Calculated properties

With r²SCAN, we obtain for NdZnAsO (space group R-3m) a unit cell volume (hexagonal axes, 24 atoms) of 450.0 Å³.
Calculations on AlTi2N (space group P6_3/mmc, No. 194) with r2SCAN+rVV10 yield a volume of the unit cell of 103.9 Å³ and a number of atoms in the cell of 8.
Calculations on NbLaBa2O6 (space group Fm-3m, No. 225) with r²SCAN yield a unit cell volume (40 atoms) of 658.0 Å³.
With r2SCAN+rVV10, we obtain for La4I9Br3 (space group Pm, No. 6) a volume of the unit cell of 593.0 Å³ and a number of formula units Z of 1.
With HSE06+D3, we obtain for CH3Cl (space group Cmc2_1, No. 36) a cell volume V of 245.8 Å³, a number of atoms in the cell of 20 and a volume per atom of 12.29 Å³.
With HSEsol, we obtain for tarapacaite (CrK2O4) a cell volume of 455.0 Å³ and a number of formula units Z of 4.
Calculations on Ni2ScY2 (space group R-3, No. 148) with r²SCAN yield a unit cell volume (hexagonal axes) of 946.8 Å³ and a number of atoms in the cell of 45.
Calculations on CuBaSi (space group P2_13, No. 198) with r2SCAN+rVV10 yield a conventional cell volume (12 atoms) of 285.5 Å³ and a volume per atom of 23.79 Å³.
Calculations on MoW2O9 (space group Cmmm, No. 65) with PET-MAD-S 1.6 (machine-learned potential) yield a cell volume V (24 atoms) of 357.5 Å³ and a volume per atom of 14.90 Å³.
Calculations on Cu2Ga2Se3S (space group C2) with r2SCAN+rVV10 yield a conventional cell volume of 331.0 Å³ and a number of formula units Z of 2.
With HSE06, we obtain for AuLaBaS3 (space group Cmcm, No. 63) a volume of the unit cell of 624.3 Å³ and a number of formula units Z of 4.
Calculations on TiOF2 (space group C222_1, No. 20) with r2SCAN+rVV10 yield a unit cell volume of 386.9 Å³ and a number of formula units Z of 8.